Computed values

Compound; Symmetry; Theory; Remark; Formation energy [eV per atom]
infinite-layer SrCuO2; -; DFT (r2SCAN); -; -1.93
PrPdHg; P-62m; DFT (r2SCAN); -; -0.75
HfPb2GeO8; Cmm2; revTPSS; doubtful: it includes the strain energy of another functional's geometry; -1.69
LuNpO4; P4/mmm; r2SCAN+U; -; -3.56